Computed values

Q: What does PET-MAD-S 1.6 (machine-learned potential) give for Zr8In4AlGa3 (space group I4/mmm)?
A: The volume of the conventional unit cell is 651.5 Å³ and the number of formula units Z is 2.

Task: estimate the r2SCAN+U result for LiMoO2 (space group I41/amd).
Answer: cell volume V 158.6 Å³, number of atoms in the cell 16 and volume per atom 9.910 Å³

Q: What does MACE-MPA-0 (machine-learned potential) give for YZr$_{2}$N$_{3}$ (space group I4/mmm, tetragonal)?
A: The cell volume V (12 atoms) is 156.1 Å³.

Task: estimate the PBEsol result for Ni$_{7}$Cd (space group Fm$\bar{3}$m, cubic).
Answer: volume of the conventional unit cell (Z = 4) 364.3 Å³